Compound; Functional; Result
cubic TiW (100) [bcc (100)]/cubic PbSe (100); r2SCAN+rVV10; shortest nearest-neighbour distance across the interface 2.52 Å
cubic C (100)/layered perovskite Ca3Ti2O7 (100); r2SCAN+rVV10; shortest nearest-neighbour distance across the interface 1.26 Å
hexagonal Ta5N6 (0001)/rhombohedral Sb2Te3 (0001); r2SCAN+rVV10; "shortest nearest-neighbour distance across the interface 2.78 Å; interface dipole potential -0.194 eV"
face-centered cubic Ag (100)/orthorhombic CaSc2O4 (001); r2SCAN+rVV10; "shortest nearest-neighbour distance across the interface 2.20 Å; interface dipole potential 0.84 eV"
hexagonal Zr5Si3 (10-10)/orthorhombic InGaN2 (010) [wurtzite (10-10)]; r2SCAN+rVV10; "shortest nearest-neighbour distance across the interface 2.08 Å; interface dipole potential -0.479 eV"
C2/m Pt3Si(10-1) on Fm-3m MgS(100); r2SCAN+rVV10; "shortest nearest-neighbour distance across the interface 2.21 Å; interface dipole potential 1.20 eV"
cubic LaPd3 (110)/rhombohedral LaSb5O12 (10-14); r2SCAN+rVV10; shortest nearest-neighbour distance across the interface 2.12 Å
bct In (101)/cuprite Cu2O (111); r2SCAN+rVV10; "shortest nearest-neighbour distance across the interface 2.69 Å; interface dipole potential -0.36 eV"
L21 Co2MnGe (100)/cubic MnSe (100); r2SCAN+rVV10; "shortest nearest-neighbour distance across the interface 2.53 Å; interface dipole potential 0.952 eV"
cubic TbHg (110)/trigonal Mg3Nb6O11 (11-20); r2SCAN+rVV10; "shortest nearest-neighbour distance across the interface 2.13 Å; interface dipole potential 0.220 eV"
β-Ta2N (11-2-1)/orthorhombic BeSiN2 (100); r2SCAN+rVV10; "shortest nearest-neighbour distance across the interface 2.04 Å; interface dipole potential -0.303 eV"
α-Al (110)/tetragonal AgAlS2 (101); r2SCAN+rVV10; "shortest nearest-neighbour distance across the interface 2.29 Å; interface dipole potential -0.665 eV"